Computed values

PtTiZrHfS8 in #10 / SCAN / onset of strong absorption (10 per μm): 1.547 eV / reflectance at 589 nm: 42.04 % / refractive index at 589 nm: 3.866 / extinction coefficient at 589 nm: 1.732 / refractive index at 193 nm: 1.904 / extinction coefficient at 193 nm: 1.698
Sc2MgGa9 in P4/mmm / r2SCAN / width of hyperbolic range: 0.00 eV / mean interband ε2 from 800 to 2500 nm: 59
Pd4Ti3Sb4 in #121 / HSE06 / calculated least direct gap: 1.23 eV / calculated band gap with spin-orbit coupling: 0.94 eV / calculated least direct gap with spin-orbit coupling: 1.20 eV
GaCa2SbO6 in #14, at 600 K / r2SCAN / median free path (heat carriers): 13 nm / median speed (heat carriers): 3.8 km/s / median lifetime (heat carriers): 2.9 ps
MgO / rev-vdW-DF2 / bulk modulus: 155 GPa; vs experimental value: bulk modulus = 160 GPa (periclase, single crystal, 298 K, adiabatic)
CuBaTe2O7 in #40 / r2SCAN / energy above hull: 0.0 meV/atom / cohesive energy: 4.30 eV/atom / density: 6.09 g/cm³ / formation energy with spin-orbit coupling: -1.526 eV/atom
CoZnAc2O6 in #225 / HSE06 / sizes of the largest moments within atomic spheres (Co): 1.05 μB
SnPt4Sr2As3 in #115 / r2SCAN / reflectance (450 nm): 36 % / reflectance (550 nm): 46 % / reflectance (633 nm): 51 % / reflectance (650 nm): 53 %
Ce2CmO6 in P-3m1 / r2SCAN / interband ε2 (3 eV): 7.0 / interband ε2 (5 eV): 3.4
Lu2YF3Br6 in #12, -1% uniaxial strain along [001] / optB88-vdW / energy relative to the unstrained cell: 0.320 meV/atom / uniaxial stress, positive in tension: -0.354 GPa
PtBa4As in #140 / r2SCAN / shear modulus: 9.3 GPa / Young's modulus: 24.8 GPa / Poisson ratio: 0.34 / density: 5.70 g/cm³ / hydrostatic bulk modulus: 25.1 GPa / universal anisotropy index: 3.0
TlZr on amorphous SiO2 / r2SCAN with HSE06 band edges (remark: a learned potential made the glass; doubtful) / hole barrier: 5.33 eV
Tl2AgUSe4 in P2/m / r2SCAN+rVV10 / magnetic moment: 0.00 μB per atom
C13H15NO3 in #9 / r2SCAN+rVV10 / electron density of states mass: 15 m_e / effective density of conduction states at 300 K: 1.5e+21 per cm³ / distance to the next conduction band: 0.00 eV / hole mass: 34 m_e / hole density of states mass: 14 m_e / effective density of valence states at 300 K: 1.3e+21 per cm³
ordered Ba0.75Sr0.25O in #65, Ba_i center / DD-RSH-CAM (remark: further charges may be stable) / transition level above valence band (+2/+1): 4.72 eV / transition level below conduction band (+2/+1): 0.00 eV / transition level above valence band (+1/0): 4.72 eV / transition level below conduction band (+1/0): 0.00 eV
SrAuCd in Pnma / r2SCAN / absorption of a small sphere in water (400 to 700 nm): 25 μm²/μm³ / absorption of a small sphere in water (700 to 1350 nm): 6.5 μm²/μm³